First-principles data

V-Fe-Rh compound VFe₂Rh (R-3m) / PBE / unit cell volume (hexagonal axes): 436.0 Å³ / number of atoms in the cell: 36
GePdNi₂Si₄ (Pm) / PBE / unit cell volume: 121.0 Å³ / number of atoms in the cell: 8 / volume per atom: 15.13 Å³
Pd3Se2 (R32) / r2SCAN / unit cell volume (hexagonal axes): 285.5 Å³ / number of formula units Z: 3
Ta₆AlSiC₄ (P-6m2) / r2SCAN / unit cell volume: 156.5 Å³ / number of atoms in the cell: 12 / volume per atom: 13.04 Å³
Ni-Ag-Sn compound Ni₃Ag₃Sn₂ (Pm) / r2SCAN / unit cell volume: 125.2 Å³ / number of formula units Z: 1
TlBiO2 (P2/c) / r2SCAN / unit cell volume: 171.5 Å³ / number of formula units Z: 2
CrB-type HfPt / PBE / unit cell volume (Z = 4): 151.9 Å³ / volume per atom: 18.99 Å³
YSi2 (Fddd) / PET-OMAD-S (machine-learned potential) / unit cell volume: 448.7 Å³ / number of atoms in the cell: 24 / volume per atom: 18.69 Å³
ThZrP2 (R-3m) / r2SCAN / unit cell volume (hexagonal axes, Z = 3): 260.2 Å³
BaSi₇P₁₀ (P1) / r2SCAN / unit cell volume (18 atoms): 371.5 Å³ / volume per atom: 20.64 Å³
NaTl-type LiCd / r2SCAN / unit cell volume: 297.0 Å³ / number of formula units Z: 8 / volume per atom: 18.56 Å³
2H-MoTe₂ / vdW-DF-cx / unit cell volume (6 atoms): 153.0 Å³